First-principles data

Calculations on Rb2Fe(SO4)2·6H2O Tutton salt with r2SCAN+U yield an E_f of -1.4 eV per atom.